- Sr2CuCrO3S (P4/nmm): r2SCAN meta-GGA volume 14.6 Å³ per atom
- K5PPo (P4/mmm, #123): r2SCAN+rVV10 theoretical least direct gap with spin-orbit coupling 0.62 eV
- SrCaSiO4 (Pnma, #62), (100)-oriented surface: r2SCAN meta-GGA surface energy 1.01 J/m²
- Pr24Mg7Nb (P4/mmm, #123): r2SCAN meta-GGA (remark: 4f moments left out; the magnetic order is undecided) net moment 0.00 μB per atom